PBEsol+DMFT at 600 K, paramagnetic predicts that strontium titanium oxide (Sr₃Ti₂O₆) (I4/mmm, no. 139) has a mass enhancement by DMFT of 1.35, an electronic heat capacity coefficient γ by DMFT, per formula unit of 12.8 mJ/(mol K²), an instantaneous local moment by DMFT of 1.315 μB, a lasting local moment by DMFT of 0.22 μB and a paramagnet's gap by DMFT of 0.0 eV.